1. CsLi2Br3 (Immm): r2SCAN+rVV10 volume of the conventional unit cell 339.6 Å³, number of atoms in the cell 12, volume per atom 28.30 Å³